tetragonal ordered CdTe0.5S0.5(110) (space group I-42d) (terminated by Cd over TeS, from the bulk band edges) was studied in r²SCAN+rVV10, where its CBM depth below vacuum equals 4.60 eV. Within r2SCAN meta-GGA, Fe2Al13 (space group P-1) is found to have a C45 of -1.3 GPa, a C46 of 6.2 GPa and a C56 of 4.6 GPa. a-Sb24Te46Se30 was studied in r²SCAN with HSE06's shift (remark: a learned potential made the glass), where its refractive index at 1550 nm equals 4.569. orthorhombic BeZn4Se3Te2(100) (space group Imm2) (6.1 Å film) was studied in r2SCAN meta-GGA, where its CBM depth below vacuum equals 3.70 eV.